Calculated properties

PbAsO2F in Cmcm / r2SCAN / energy above hull: 145 meV/atom / cohesive energy: 4.01 eV/atom / density: 7.27 g/cm³ / formation energy with spin-orbit coupling: -1.489 eV/atom
Pb6Se5 in C2/m / HSE06 with spin–orbit coupling / undoped carriers of each sign (300 K): 1.8e+20 per cm³ / undoped carriers of each sign (600 K): 2.5e+20 per cm³ / undoped carriers of each sign (900 K): 3.4e+20 per cm³
half-Heusler VFeSb(110) on tetragonal HgCdTe2(100) [zincblende (110)] / r²SCAN+rVV10 / work of separation: 1.49 J/m² / shortest distance across: 2.45 Å / interface dipole: -0.23 eV
Y3Mg3CuAuGa in P-6 / r2SCAN / nearest neighbours (Mg–Cu): 2.71 Å / nearest neighbours (Mg–Ga): 2.94 Å / nearest neighbours (Mg–Au): 2.96 Å / nearest neighbours (Y–Au): 3.01 Å
BaSrSn in F-43m / r2SCAN / gap slope with pressure: -50.7 meV/GPa / calculated gap slope with log volume: 1.21 eV / calculated least direct gap slope with log volume: 1.21 eV / hydrostatic bulk modulus: 23.9 GPa
Rh2CuZn8 in Immm / r2SCAN / plasma frequency: 5.28 eV / rms Fermi velocity: 7.06 ×10⁵ m/s / resistivity times mean free path: 13.1 ×10⁻¹⁶ Ω m² / lowest plasma frequency: 3.60 eV / highest plasma frequency: 6.13 eV / resistivity times mean free path along best axis: 10.1 ×10⁻¹⁶ Ω m²
Sr2AuN(150) surface in Cmcm / r2SCAN / surface energy: 0.6 J/m²
Ca2Rh3ZnGe4 in P-4m2 / r2SCAN / nearest neighbours (Rh–Ge): 2.45 Å / nearest neighbours (Zn–Ge): 2.53 Å / nearest neighbours (Ca–Ge): 3.19 Å
Na2Te4O9 (sodium tetratellurite) in P-1 / HSE06 / calculated least direct gap: 4.38 eV / calculated band gap with spin-orbit coupling: 4.20 eV / calculated least direct gap with spin-orbit coupling: 4.34 eV
La2PdPtSi4 in Amm2 / r2SCAN / absorption of a small sphere in water (400 to 700 nm): 18 μm²/μm³ / absorption of a small sphere in water (700 to 1350 nm): 6.7 μm²/μm³
YGe3 in Cmcm / HSE06 / calculated band gap: 0.0 eV
AgHg3As2Cl3 in C2/c / r²SCAN+rVV10 / energy above hull: 0.0 meV/atom / cohesive energy: 2.23 eV/atom / density: 6.95 g/cm³ / formation energy with spin-orbit coupling: -0.513 eV/atom